Computed values

Compound; Space group; System; Method; Remark; Result; measured
BaMgPt2Al; I-4m2; -; DFT-LDA; -; calculated bandgap energy 0.00 eV; -
Pb4Pd3; #166; on the lattice of Pd3Sn4; optB88-vdW; -; mean density of states in a window of roughly ±0.2 eV centred on E_F 0.386 states/eV per atom; -
ErS2Tl; #166; at 300 K; r²SCAN+rVV10; -; "phonon thermal conductivity (κ_ph) 2.0 W/(m K); phonon thermal conductivity of the isotopically pure crystal 2.0 W/(m K); lattice thermal conductivity at a grain size of 100 nm 1.6 W/(m K); phononic thermal diffusivity 1.3 mm²/s; isochoric heat capacity Cv 1.56 MJ/(m³ K); anharmonic phonon linewidth as a percentage of phonon frequency (weighted by heat capacity) 3.9"; -
Tl3SeBr; C2/m; -; hybrid DFT (HSE06); -; "calculated min. direct gap 1.29 eV; calculated fundamental gap including spin–orbit effects 0.64 eV; calculated minimum vertical band gap in the presence of SOC 1.16 eV"; -
AgCl4Se; #15; -; r²SCAN+rVV10; -; "conduction-band effective mass at 2° from the normal to the (001) plane 0.37 mₑ; electron effective mass at 2° from the a axis 4.1 mₑ; m_e*[010] 4.2 mₑ"; -
Ag2AsInSe4; #1; -; r²SCAN+rVV10; -; volume per atom 22.7 Å3/atom; -
CuK2NbSe4; #70; at 300 K; r²SCAN+rVV10; -; "median group velocity of heat-carrying phonons along the direction of highest thermal conductivity 1.6 km s⁻¹; κ-weighted median phonon lifetime for transport along the most conductive direction 2.4 ps"; -
InScTe3; #36; vacant In site, in the growth that favours it most; r²SCAN+rVV10 with HSE06 band edges; further charges may be stable; formation energy ΔE_f with the Fermi level at the center of the bandgap 1.45 eV; -
Sr2TlSbO6; R-3; Al substituting for Tl, 1 in 4; DSH; -; "calculated largest energy gap near the Fermi level 3.570 eV; calculated energy gap between occupied and unoccupied states 3.570 eV"; -
BaCuNiSb2; #119; -; DFT (r2SCAN); -; N(E_F) with SOC 0.37 per eV per atom; -
SrPbN2; I-42d; -; DFT-LDA; -; hole conductivity effective mass (directional harmonic mean) 0.382 mₑ; -
vertical HfSeS/MoSeS heterostructure of monolayers; -; -; r²SCAN+rVV10 with HSE06 band edges; -; E_c(HfSeS) - E_c(MoSeS) -0.366 eV; -
LBO (B3LiO5); -; -; hybrid DFT (HSE06); -; E_f -2.52 eV atom⁻¹; formation enthalpy = -1113.7 kcal/mol for Li2B6O10 (polycrystal, 298 K, solution calorimetry)
Ga2LaRuZn; #123; -; DFT (r2SCAN); -; density of states at the Fermi level 0.53 per eV per atom; -
F4Pu; #69; -; r²SCAN+rVV10 shifted to the HSE06 gap; -; "refractive index along the a axis at 589 nm 1.71; refractive index n along [010] at λ = 589 nm 1.81; index of refraction along c at a wavelength of 589 nm 1.78"; F4Pu (ZrF4 type, C2/c): refractive index = 1.612 (single crystal, at 589 nm, middle principal value)
YPoI; Pmmn; -; hybrid DFT (HSE06); -; "calculated min. direct gap 1.66 eV; calculated fundamental gap including spin–orbit effects 0.98 eV; calculated minimum vertical band gap in the presence of SOC 1.08 eV"; -
Gd2Ge2In; #127; -; DFT (r2SCAN); metallic, and in good metals electrons carry most of the heat; "Pugh's ductility index (B/G) 1.85; longitudinal sound velocity 3.82 km s⁻¹; S-wave velocity V_S 2.14 km s⁻¹; Debye sound velocity v_D 2.38 km s⁻¹; Debye temp. 248 K; minimum lattice thermal conductivity κ_min 0.55 W/(m K)"; -
BaGa2Pd5; #71; -; DFT (r2SCAN); -; bulk elastic modulus 100 GPa; -
sulvanite-type Cu3Te4V; #215; at 300 K; r²SCAN+rVV10; -; "frequency at 50% cumulative lattice thermal conductivity for 100 nm grains 43 cm-1; frequency at 90% cumulative lattice thermal conductivity for 100 nm grains 92 cm-1"; -
ordered BeS0.5Se0.5; #122; -; DFT (r2SCAN); -; calculated bandgap energy 3.28 eV; -
As2CaHK3O8; #12; -; DFT (r2SCAN); -; volume per atom 15.1 Å3/atom; -
C16H19BrO3S; #2; -; r²SCAN+rVV10; -; "nearest-neighbour bond length d(C–H) 1.08 Å; nearest-neighbour bond length d(C–O) 1.36 Å; d_NN(C–C) 1.37 Å; nearest-neighbour bond length d(O–S) 1.45 Å; nearest-neighbour bond length d(C–Br) 1.91 Å"; -
B10CrLa2; #55; -; DFT (r2SCAN); -; "relative change in magnetic moment per unit volumetric strain, (dM/M)/(dV/V) 0.76; incompressibility K 175 GPa"; -
As4CdIn2Pb; #121; -; HISS+SOC; -; volume per atom 28.4 Å3/atom; -
Au4Bi3Pd2; #12; -; DFT (r2SCAN); -; "nearest-neighbour bond length d(Au–Bi) 2.87 Å; nearest-neighbour bond length d(Pd–Bi) 2.89 Å"; -
tetragonal InGaP2(112) [zincblende (110)] with a cubic Ir(100) overlayer; -; -; r²SCAN+rVV10; -; "shortest interatomic distance across the interface 2.27 Å; interfacial dipole 1.44 eV"; -
W6MoReSi16; Pmma; -; DFT (r2SCAN); -; bulk elastic modulus 233 GPa; -
alpha-quartz O2Si; -; at 1.5 GPa; DFT (PBEsol); -; "Voigt–Reuss–Hill shear modulus 39.41 GPa; isotropic Young's modulus in the Voigt–Reuss–Hill (VRH) scheme 88.87 GPa; C11 79.41 GPa; C12 15.42 GPa; C13 16.06 GPa"; "O2Si (alpha quartz, P3121) at ambient pressure: C12 = 6.99 GPa (single crystal); O2Si (quartz, P3121) at ambient pressure: shear modulus = 45 GPa (isotropic polycrystalline average), Young's modulus = 76 GPa (single crystal, whisker, along whisker axis), C13 = 11.91 GPa (single crystal, constant electric field); O2Si (α (trigonal), P3121) at ambient pressure: C11 = 86.6 GPa (single crystal, 298 K)"
amorphous C56Si44 at 2.722 g/cm³; -; -; r²SCAN+rVV10; a learned potential made the glass; "elastic modulus (E) 278 GPa; bond length averaged over all bonds 1.885 Å; formation energy per atom 0.292 eV atom⁻¹; P -9.0 GPa"; -
YGG (Ga5O12Y3); -; Sm at the Y position, in the growth that favours it most; r²SCAN with HSE06 band edges; -; formation energy ΔE_f with the Fermi level at the center of the bandgap 0.10 eV; -
Ag2BaBiP(001); #129; terminated by a half layer of Bi over Ag; r²SCAN+rVV10; -; isotropic surface stress f (tensile positive) 1.2 N/m; -
B9Cs2HgSe9; #2; -; hybrid DFT (HSE06); -; calculated bandgap energy 2.86 eV; -